{"compound": "PaZrN2", "space_group": "Pnma", "method": "DFT (r2SCAN)", "total spin moment [μB/formula unit]": 0.00}
{"compound": "Co3Pt2Fe3", "space_group": "R-3m", "method": "hybrid DFT (HSE06)", "total spin moment [μB/formula unit]": 16.87}
{"compound": "Cs2TlPu3O12", "space_group": "C2/m", "method": "DFT (r2SCAN)", "total spin moment [μB/formula unit]": 5.00}
{"compound": "LiGeBO3", "space_group": "P-1", "method": "hybrid DFT (HSE06)", "total spin moment [μB/formula unit]": 0.00}
{"compound": "Sc4As2O", "space_group": "I4/mmm", "method": "r2SCAN+rVV10", "total spin moment [μB/formula unit]": 0.00}
{"compound": "Ni4TiGeO8", "space_group": "F-43m", "method": "r2SCAN+U", "total spin moment [μB/formula unit]": 0.00}
{"compound": "Cu3Be4As", "space_group": "Im-3m", "method": "DFT (r2SCAN)", "total spin moment [μB/formula unit]": 0.00}
{"compound": "In7Ga5O18", "space_group": "Cm", "method": "DFT (r2SCAN)", "total spin moment [μB/formula unit]": 0.00}